Q: What does optB88-vdW give for TaAl in No. 221?
A: The unit-cell volume (Z = 1) is 33.60 Å³.

Q: What does PBE+U give for Ba₃Ti₂MnO₉ in No. 194?
A: The unit-cell volume is 396.9 Å³ and the number of formula units Z is 2.

Task: estimate the SOGGA result for BaMgS₂ in No. 63.
Answer: unit-cell volume 403.6 Å³ and number of atoms in the cell 16

Task: estimate the PBEsol result for Ruddlesden–Popper Sr₃Ti₂O₇.
Answer: unit-cell volume 306.5 Å³ and number of formula units Z 2

Q: What does PBEsol give for Cs₄KCuO₂S in No. 123?
A: The unit-cell volume is 294.1 Å³ and the number of formula units Z is 1.

Q: What does PBE give for AlGaN2 in P3m1?
A: The unit-cell volume is 45.09 Å³, the number of formula units Z is 1 and the volume per atom is 11.27 Å³.

Task: estimate the PET-OMat-S (machine-learned potential) result for VAl in Cmmm.
Answer: unit-cell volume (Z = 2) 57.10 Å³

Task: estimate the r²SCAN result for cristobalite-type PNO in No. 24.
Answer: unit-cell volume 148.6 Å³, number of formula units Z 4 and volume per atom 12.38 Å³

Q: What does PBE+D3 give for GaAlAsSb in R3m?
A: The unit-cell volume (hexagonal axes) is 319.6 Å³, the number of formula units Z is 3 and the volume per atom is 26.63 Å³.

Q: What does r2SCAN+D3(BJ)+SOC give for stannite Cu₂CdSnS₄?
A: The unit-cell volume is 333.3 Å³, the number of atoms in the cell is 16 and the volume per atom is 20.83 Å³.

Q: What does PET-OMat-S (machine-learned potential) give for C14 Laves phase LuOs₂?
A: The unit-cell volume (12 atoms) is 211.6 Å³.

Task: estimate the PET-OMAD-S (machine-learned potential) result for HgZnCd₂Te₄ in No. 25.
Answer: unit-cell volume 261.3 Å³ and number of formula units Z 1

Q: What does r²SCAN give for RuSbAs in No. 14?
A: The unit-cell volume (Z = 4) is 229.3 Å³.

Q: What does r2SCAN+rVV10 give for Hg₃C₂H₂ in No. 199?
A: The unit-cell volume is 1228 Å³, the number of atoms in the cell is 28 and the volume per atom is 43.84 Å³.

Q: What does PBE give for TaNbRu₂ in No. 123?
A: The unit-cell volume is 64.26 Å³ and the number of formula units Z is 1.

Q: What does r²SCAN give for cubic BaFeO₃ in No. 221?
A: The unit-cell volume (5 atoms) is 61.12 Å³ and the volume per atom is 12.22 Å³.